First-principles data

1. ErPdP (space group Pnma, No. 62), (210) face, P-terminated, with Er beneath: r2SCAN isotropic part of the surface stress tensor (positive for tension) 1.2 N/m
2. BaYMn2S5 (space group P4/mmm): r2SCAN unscreened plasma frequency 2.55 eV, Fermi-surface rms average of v_F 7.82 ×10⁵ m/s, λ × ρ_0 60.2 ×10⁻¹⁶ Ω m², ω_p,min 0.13 eV, ω_p,max 3.12 eV, resistivity scaling figure of merit ρλ for the best axis 40.2 ×10⁻¹⁶ Ω m²
3. Zn5Al4 (space group I4/mmm, No. 139): r2SCAN main component V_zz of the EFG tensor at Al 0.21 ×10²¹ V/m², η_Q(Al) 0.13, unsigned quadrupole coupling constant (QCC) of Al 0.727 MHz, highest ν_NQR(Al) 0.217 MHz
4. Li3Y3NpTe8 (space group R-3m, No. 166): r²SCAN+rVV10 ΔH_f -1.43 eV atom⁻¹
5. Cu2MgO4 (space group I41/amd, No. 141): r2SCAN mean longitudinal optical phonon energy 55 meV
6. CaLa2Pt4Ga3 (space group P-4m2, No. 115): r2SCAN electronic density of states at the Fermi level N(E_F) 0.66 per eV per atom
7. Y contact to SiGe(110): r2SCAN specific interfacial energy -2.41 J m⁻²
8. pyrargyrite silver thioantimonite: r2SCAN stiffness coefficient c11 44.9 GPa, stiffness coefficient c12 26.3 GPa, stiffness coefficient c13 26.3 GPa, stiffness coefficient c33 31.1 GPa, stiffness coefficient c44 8.5 GPa, stiffness coefficient c14 -4.9 GPa [experiment: C11 = 52.7 GPa (pyrargyrite, single crystal), C12 = 26.3 GPa (pyrargyrite, single crystal), C13 = 28 GPa (pyrargyrite, single crystal), C33 = 35.6 GPa (pyrargyrite, single crystal), C44 = 11.6 GPa (pyrargyrite, single crystal)]
9. Mg2InGa5 (space group Pbam, No. 55): r2SCAN ρ × λ (worst axis) 9.66 ×10⁻¹⁶ Ω m²
10. Zr7Ag (space group Fm-3m, No. 225): r2SCAN interband contribution to ε_2 at 0.5 eV 114, interband contribution to ε_2 at 0.75 eV 67, interband contribution to ε_2 at 1 eV 46, interband contribution to ε_2 at 1.25 eV 40, interband contribution to ε_2 at 1.5 eV 30, interband contribution to ε_2 at 2 eV 14
11. (H3O)BePO4 (space group Pna21): r²SCAN shifted to the HSE06 gap direct absorption onset at α = 1 μm⁻¹ 8.73 eV, calculated onset–gap separation (E_onset − E_gap) 1.22 eV, direct absorption onset at α = 10 μm⁻¹ 9.46 eV, direct absorption coefficient at 589 nm 0.00 per μm, ideal solar cell efficiency for a 0.5 μm thick absorber with direct absorption only 0.0 %
12. Bi2OS2 (space group P4/nmm, No. 129), point defect Pb_Bi, growth environment most conducive to this defect, lattice site 2c (0.25, 0.25, 0.63): r²SCAN+rVV10 with HSE06 band edges (remark: further charges may be stable) defect formation energy ΔH_D,q (q = +1, E_F = E_V) 1.29 eV, defect formation energy ΔH_D,q (q = 0, E_F = E_V) 1.06 eV, defect formation energy ΔH_D,q (q = -1, E_F = E_V) 1.08 eV